Computed values

* BaW6Br3Cl11 (space group P1): Boltzmann equation in the hybrid HSE06 relative weight of the Wigner coherence term in κ_lat at 300 K (BTE with the HSE06 hybrid functional) 39.48 %, max-to-min anisotropy ratio of the phonon thermal conductivity at 300 K from HSE06 BTE calculations 1.14, smallest principal value of the HSE06 BTE lattice thermal conductivity tensor at 300 K 0.26 W/m-K, average phonon linewidth-to-frequency ratio at 300 K from the Boltzmann transport equation with HSE06 3.76 %, directionally averaged HSE06 κL at 300 K 0.29 W/m-K
* beta-distrontium silicate: Boltzmann equation in the hybrid HSE06 relative weight of the Wigner coherence term in κ_lat at 300 K (BTE with the HSE06 hybrid functional) 25.93 %, max-to-min anisotropy ratio of the phonon thermal conductivity at 300 K from HSE06 BTE calculations 1.46, smallest principal value of the HSE06 BTE lattice thermal conductivity tensor at 300 K 1.41 W/m-K, average phonon linewidth-to-frequency ratio at 300 K from the Boltzmann transport equation with HSE06 3.53 %, directionally averaged HSE06 κL at 300 K 1.7 W/m-K